Calculated properties

Calculations on Tl2TiO3 (Pnma) with DFT-HSE06 yield a cell volume V (Z = 4) of 481.0 Å³.
Calculations on ScAu₂ (I4/mmm) with DFT (LDA) yield a unit cell volume of 104.7 Å³ and a number of atoms in the cell of 6.
Calculations on CsCl-type silver fluoride with DFT-PBEsol yield a unit-cell volume of 25.84 Å³ and a number of formula units Z of 1.
Calculations on NaBa₂PI₂ (P3̄m1) with r2SCAN+rVV10 yield a unit cell volume of 226.1 Å³ and a number of atoms in the cell of 6.
With DFT-r2SCAN, we obtain for Zr₃Ni₂Ga (P4/mmm) a volume of the unit cell of 102.6 Å³ and a number of atoms in the cell of 6.
Calculations on Bi₇Ge₈NbTe₂₀ (Cm) with r2SCAN+rVV10 yield a conventional cell volume of 2221 Å³ and a number of formula units Z of 2.
With PET-MAD-S 1.6 (machine-learned potential), we obtain for CuSi₂P₃ (Cm) a conventional cell volume (Z = 2) of 213.7 Å³.
Calculations on CoPb2 (I4/mcm) with DFT-HSE06 yield a unit-cell volume (Z = 4) of 243.9 Å³.
With DFT-PBEsol, we obtain for TiTa₃C₂ (P3m1) a unit-cell volume (6 atoms) of 80.34 Å³.
With PET-OMat-S (machine-learned potential), we obtain for AuAg₃In₃Ga (Amm2) a unit cell volume (Z = 2) of 326.8 Å³.
With DFT-r2SCAN, we obtain for MnFe₄Si₃ (Im3̄m) a volume of the conventional unit cell (Z = 2) of 166.1 Å³.
Calculations on aluminum oxyfluoride (Pnma) with DFT-r2SCAN yield a cell volume (36 atoms) of 370.4 Å³ and a volume per atom of 10.29 Å³.
With r2SCAN+D3(BJ), we obtain for KInI₃ (R3) a unit cell volume (hexagonal axes, 30 atoms) of 1303 Å³.
Calculations on Ga₂Al₂B₃As₇ (I4̄m2) with DFT-PBEsol yield a unit cell volume of 520.5 Å³, a number of formula units Z of 2 and a volume per atom of 18.59 Å³.
With SevenNet-l3i5 (machine-learned potential), we obtain for CrRu₂Ni₉ (P4/mmm) a unit cell volume (Z = 1) of 135.3 Å³.
With DFT (LDA), we obtain for Sn₂AsI (R3̄m) a unit cell volume (hexagonal axes, Z = 3) of 344.6 Å³.
Calculations on TiP2O7 (P21/c) with DFT-r2SCAN yield a unit cell volume (Z = 4) of 516.0 Å³.
Calculations on MgZn2-type HfAl₂ with PBE+D3 yield a unit cell volume of 201.5 Å³ and a number of formula units Z of 4.
Calculations on BaNiPb₂ (Cmcm) with HSE03 yield a cell volume of 452.3 Å³, a number of atoms in the cell of 16 and a volume per atom of 28.27 Å³.
Calculations on BaInSiF (P4/nmm) with PET-MAD-S 1.6 (machine-learned potential) yield a unit cell volume of 192.2 Å³, a number of formula units Z of 2 and a volume per atom of 24.02 Å³.
Calculations on NdFe2Ge2 (I4/mmm) with DFT-r2SCAN yield a volume of the unit cell (Z = 2) of 175.6 Å³.
With DFT-HSE06, we obtain for Cr₆AgSe₈ (R3̄) a cell volume V (hexagonal axes) of 822.9 Å³ and a number of atoms in the cell of 45.
With optB88-vdW, we obtain for SnMoS₄ (R3m) a conventional cell volume (hexagonal axes) of 374.2 Å³ and a number of formula units Z of 3.
Calculations on SrTi₅O₁₁ (Pnma) with DFT-r2SCAN yield a unit cell volume (Z = 4) of 824.8 Å³.